compound  symmetry  system  method  remark  result
ZnAl3  Cmmm  -  r2SCAN  -  zinc 3d density of states at the Fermi energy per eV per zinc atom 0.015; aluminum 3p density of states at the Fermi energy per eV per aluminum atom 0.23
Pd7Pt3Cu2  P2/m  -  r2SCAN  -  plasma energy ħω_p 4.58 eV; r.m.s. Fermi speed 3.12 ×10⁵ m/s; interconnect figure of merit ρλ 8.75 ×10⁻¹⁶ Ω m²; smallest intraband plasma frequency 3.53 eV; ω_p,max 5.83 eV; product of resistivity and electron mean free path along the most favourable axis 5.99 ×10⁻¹⁶ Ω m²
pyrochlore Y2V2O7  -  -  r2SCAN+U  -  formation energy per atom -3.21 eV atom⁻¹
C8H12CuN6O4  P-1  -  r2SCAN+rVV10  -  average volume of copper atoms by Bader partitioning 10.8 Å³; average volume of carbon atoms by Bader partitioning 9.7 Å³; average volume of oxygen atoms by Bader partitioning 14.4 Å³; average volume of nitrogen atoms by Bader partitioning 11.7 Å³; average volume of hydrogen atoms by Bader partitioning 6.0 Å³
NiTaO4  P2/c  -  r2SCAN  -  K_0 204 GPa
2H-MoSe2  P63/mmc  Vac_Se  r2SCAN+rVV10 with HSE06 band edges  -  ε(0/-1) − E_v 0.94 eV; E_c − ε(0/-1) 0.45 eV
FeMoSbO6  P42nm  -  r2SCAN+U  -  Sb 5p orbital occupancy per atom 1.0; occupied Sb 5p band center relative to the valence band maximum -6.66 eV; O 2p orbital occupancy per atom 5.0; occupied O 2p band center relative to the valence band maximum -4.45 eV
ZrF  R-3m  -  r2SCAN+rVV10  -  perceptual lightness L* 64; a* coordinate in CIELAB color space 6; yellowness (b*) -7; C* (CIELAB color) 9
LaPdCuIn  R3m  -  r2SCAN  -  reflectance (λ = 450 nm) 40 %; reflectance (λ = 550 nm) 43 %; reflectance (λ = 633 nm) 51 %; reflectance (λ = 650 nm) 54 %
LaCu3P2  P-3m1  -  PET-OMat-S (machine-learned potential)  without LO-TO splitting  top zone-centre optical mode 277 1/cm
Be2C (10-10)  P63mc  -  r2SCAN  -  E_vac − E_VBM 3.79 eV
La4Ni2Zn3  C2/m  -  r2SCAN  -  small-sphere absorption in water over the 400–700 nm range 18 μm²/μm³; small-sphere absorption in water over the 700–1350 nm range 5.0 μm²/μm³